First-principles data

## In2Si2O7 (C2/m)
GW (G0W0 from r2SCAN) results
calculated lowest direct bandgap: 5.78 eV
quasiparticle residue at the top of the valence band: 0.79
spectral weight of the quasiparticle peak at the CBM: 0.85
calculated band gap including spin-orbit coupling: 5.71 eV
calculated Eg^dir (with SOC): 5.78 eV

## Ba4CaBi2O2 (barium calcium bismuth oxide) (P4/mmm)
HSE06 results
crystallographic density Dx: 5.893 g/cm3
mean distance to the closest neighbouring atom: 2.768 Å
a: 5.345 Å
cell length c: 10.25 Å
average nearest-neighbor distance around Ba (CN = 2): 2.725 Å
average nearest-neighbor distance around Ca (CN = 2): 2.221 Å

## KNa2CuO2 (potassium sodium copper oxide) (I4mm)
r²SCAN results
VB1–VB2 splitting: 0.00 eV

## intermetallic La4Pt2Au5 (P2/m)
r²SCAN results
5d-projected electron count per Au site in the occupied bands: 9.6
DOS-weighted average of E − EF over occupied Au 5d states: -4.81 eV